DFT results

crystal; space group; case; theory; remark; result
Hf1 Sb3 Zr2; Cmcm; -; r²SCAN; -; "magnetization 0.015 T; spin polarisation at the Fermi level -16 %"
Ba1 Cu2 Ge1 S4; I-42m; -; r²SCAN; -; "mean Bader charge on barium atoms 1.49 e; mean Bader charge on copper atoms 0.51 e; mean Bader charge on germanium atoms 1.40 e; mean Bader charge on sulfur atoms -0.98 e"
Ir1 Ni1 Pu1; Imma; -; r²SCAN; -; "Drude plasma energy ħΩ_p 2.99 eV; rms band velocity at the Fermi level 2.22 ×10⁵ m/s; electrical resistivity times electron MFP 14.2 ×10⁻¹⁶ Ω m²; min. plasma freq. 2.78 eV; maximum plasma frequency 3.20 eV; best-axis ρλ 13.4 ×10⁻¹⁶ Ω m²"
C15 TbMn2; -; -; r²SCAN; -; "volume-normalized absorption cross section of a small nanosphere in water (400–700 nm) 19 μm²/μm³; volume-normalized absorption cross section of a small nanosphere in water (700–1350 nm) 5.0 μm²/μm³"
CaMgAgGa; F-43m; -; r²SCAN; -; "reflectance at a wavelength of 450 nm 64 %; reflectance at a wavelength of 550 nm 73 %; reflectance at a wavelength of 633 nm 73 %; reflectance at a wavelength of 650 nm 73 %"
Bi1 Br6 Mg1 Rb1; P312; with the lattice vectors of CsMgBiBr6; AM05; "doubtful: it relaxed to a cell whose proportions differ from the given one's by over 8%; without LO-TO splitting"; ω_max(Γ) 252 cm-1
WMoS4; P-6m2; at 300 K; r2SCAN+rVV10; -; "cubic anharmonic force as a percentage of the harmonic force at classical thermal displacements 11; 4ph percentage of the scattering rate of heat-carrying modes 4; percentage contribution of tunneling to thermal conductivity 0.00"
Co1 Ir1 Ni1 Ta1; Pmmm; -; r²SCAN; -; total magnetic moment per atom 0.22 μB per atom
Pd1 Sn3 Y1; Cmmm; -; r²SCAN; -; "Y 4d orbital occupancy per atom 2.0; Y 4d-band center vs. EF (occupied states) -2.20 eV; Pd 4d orbital occupancy per atom 9.3; Pd 4d-band center vs. EF (occupied states) -4.09 eV; Sn 5s orbital occupancy per atom 1.4; Sn 5s-band center vs. EF (occupied states) -8.00 eV"
Ca1 Se6 Sn4; P1; -; r2SCAN+rVV10; -; "m* of holes at 11° from the a-axis 0.22 m_0; hole effective mass at 9° from the b axis 0.78 m_0; valence-band hole effective mass at an angle of 9° to the reciprocal axis c* 1.8 m_0"
Ag1 Cd1 K1; Imma; -; r²SCAN; -; theoretical band-gap energy 0.00 eV
Al1 Ca4 Si3; Pmm2; -; r²SCAN; -; "Ca 3d contribution to N(EF) in states per eV per Ca atom 0.22; Al 3p contribution to N(EF) in states per eV per Al atom 0.33; Si 3p contribution to N(EF) in states per eV per Si atom 0.13"